Formula; Space group; Case; Method; Remark; Result
WNi12Ge3; #123; -; r2SCAN; -; "ω_p 2.42 eV; v_F,rms 2.02 ×10⁵ m/s; ρ_0λ product 18.8 ×10⁻¹⁶ Ω m²; smallest principal plasma frequency 1.35 eV; Drude plasma energy (maximum over directions) 2.80 eV; ρλ product along the best axis 14.0 ×10⁻¹⁶ Ω m²"
Sr3BN3; #123; vacancy on the nitrogen sublattice (VN), Wyckoff 1c, x = 0.5, y = 0.5, z = 0; HSE06; further charges may be stable; "(+/2+) charge transition level above the VBM 0.82 eV; (+/2+) charge transition level below the CBM 0.51 eV; (0/+) charge transition level below the CBM 0.01 eV"
Sn3S5Se; #157; isolated sheet, 1L nanosheet; SevenNet-l3i5+D3(BJ) (machine-learned potential); -; energy of cleavage 0.34 J/m²
SrMg5Ir2; #71; -; r2SCAN; -; "shear modulus μ 30.1 GPa; Young modulus 76.0 GPa; Poisson ratio 0.27; mass per unit volume 5.57 g/cm3; bulk modulus 52.9 GPa; universal elastic anisotropy index 0.71"
HfZr3O8; #166; -; PBEsol; -; electron effective mass m* 0.82 m0
Ta3WRu2; P4/mmm; -; r2SCAN; -; "mean Bader effective charge Q_B of Ta 1.06 e; mean Bader effective charge Q_B of W -0.75 e; mean Bader effective charge Q_B of Ru -1.21 e"
Ni3PdIn8; #221; -; PBEsol; -; mean atomic volume 19.8 Å³ per atom
NH4At; #44; (001)-plane biaxial strain: -2%; HSE06; -; computed minimum direct band gap 3.923 eV
Sc3Pd2; #123; -; r2SCAN; -; "mean Bader effective charge Q_B of Sc 1.21 e; mean Bader effective charge Q_B of Pd -1.72 e"
CCl4; C2/c; -; r2SCAN+D3(BJ); -; "mass per unit volume 2.047 g/cm3; mean NN distance 1.772 angstrom; lattice parameter a 10.29 angstrom; unit-cell parameter b 5.343 angstrom; c-axis lattice parameter 10.38 angstrom; lattice angle β of the conventional cell 119.1 degrees"
beta-oxygen (O); -; -; rVV10; doubtful; directionally averaged hole effective mass (harmonic mean) 3.806 m0
NbAl3 on an AlP(001) substrate; -; -; r2SCAN with HSE06 band edges; this method failed its lab check; "n-type SBH -0.01 eV; p-type SBH 2.27 eV"
Ge3AsP2; C2/m; -; r2SCAN+rVV10, quasi-harmonic to first order; -; "average linear thermal expansion coefficient from 300 to 1000 K calculated with r2SCAN 6.6 ppm/K; thermal pressure coefficient αK_T at 300 K calculated with r²SCAN 0.40 MPa/K; r2SCAN Grüneisen parameter γ at 300 K 0.24; α_V/3 at 300 K (r2SCAN) 6.3 ppm/K; α_a (300 K, r2SCAN) 7.7 ppm/K; axial thermal expansivity along b at T = 300 K from r²SCAN 5.5 ppm/K"
Cu2ZnO4; #88; -; r2SCAN+U; -; "mass per unit volume 6.30 g/cm3; E_hull (compound itself excluded from the hull) 71 meV atom⁻¹"
KPbBiTeO6; P2; -; HSE06; -; "computed E_g^dir 3.18 eV; computed band gap in the presence of spin-orbit coupling 2.31 eV"
RbMn(NO2)3; #146; -; r2SCAN+U; -; "energy above the hull (EAH) 190 meV atom⁻¹; mass per unit volume 3.22 g/cm3"
Sc2IrPd; #65; -; HSE06; -; mean atomic volume 17.2 Å³ per atom
AlSe; C2/m; -; r2SCAN+rVV10; -; "average atomic basin volume of aluminum from Bader analysis 10.2 Å³; average atomic basin volume of selenium from Bader analysis 38.5 Å³"
(110) SnGeO4 surface; #65; O-terminated, with Sn beneath, from the bulk band edges; HSE06; -; surface electron affinity 6.46 eV
Zr3Cu6Ga5; #71; -; r2SCAN; -; ρλ figure of merit along the worst transport axis 34.5 ×10⁻¹⁶ Ω m²
Ta3Mn; #71; -; r2SCAN; -; "optical dielectric constant (real part, 633 nm) -1.0; ε_2 at 633 nm 31"
Cs2AgI3; #62; -; r2SCAN+rVV10 and r2SCAN; -; "dimensionless Fröhlich coupling strength for electrons 2.33; electron polaron binding energy E_p 29 meV; electron polaron mass 0.56 m0; dimensionless Fröhlich hole–phonon coupling constant 4.83; hole-polaron binding energy E_b 62 meV; average LO phonon energy 12 meV"
InS (indium monosulfide); #160; -; HSE06 + SOC; -; undoped conductivity σ divided by scattering time τ at 900 K 0.00015 ×10¹⁸ per Ω m s
BaBPO5; P3221; at 300 K; r2SCAN; -; "phonon frequency below which 50% of the heat is carried 59 1/cm; phonon frequency below which 90% of the heat is carried 582 1/cm"
Y3ZnGa2; #164; -; r2SCAN; -; "R(450 nm) 60 %; R(550 nm) 58 %; R(633 nm) 58 %; R(650 nm) 59 %"
Ca4Au3Sn; #166; -; r2SCAN; -; computed E_g 0.00 eV
Sc2MoN4; #70; -; MACE-MPA-0+D3(BJ) (machine-learned potential); -; mean atomic volume 12.8 Å³ per atom
HoYO2(O2); Cm; temperature: 300; r2SCAN; -; "κ_L along the highest-κ direction at 300 K (r2SCAN, BTE) 17.16 W m-1 K-1; average LTC at 300 K excluding isotope scattering, from r2SCAN Boltzmann transport calculations 15.40 W m-1 K-1; 4-phonon to total scattering rate ratio for heat-carrying modes (phonon BTE, r2SCAN, 300 K) 3.5 %; phonon MFP at 50% of cumulative κ_L at 300 K from the Boltzmann transport equation with r2SCAN 48.7 nm; a-axis lattice thermal conductivity at 300 K (r2SCAN, phonon BTE) 17.03 W m-1 K-1; phonon thermal conductivity along b at 300 K from r²SCAN Boltzmann transport calculations 16.24 W m-1 K-1"
TaMo5; #65; -; r2SCAN; -; mean atomic volume 16.0 Å³ per atom
La2Cu3Ga5; #72; -; r2SCAN; -; "ω_p 4.29 eV; v_F,rms 5.62 ×10⁵ m/s; ρ_0λ product 16.1 ×10⁻¹⁶ Ω m²; smallest principal plasma frequency 4.08 eV; Drude plasma energy (maximum over directions) 4.45 eV; ρλ product along the best axis 15.3 ×10⁻¹⁶ Ω m²"
a-Hf–Si–Al–O (26.9 at.% Hf, 5 at.% Si, 1.7 at.% Al and 66.4 at.% O); -; -; r2SCAN+rVV10; a learned potential made the glass; "mass density ρ_m 8.164 g/cm3; Young modulus 133.150 GPa; avg. CN of cations 5.907; bond length averaged over all bonds 2.043 angstrom; energy of formation from the elements -3.574 eV per atom"
SrHfAs2; #160; -; r2SCAN+rVV10; -; "R(450 nm) 29 %; R(550 nm) 34 %; R(633 nm) 45 %; R(650 nm) 46 %"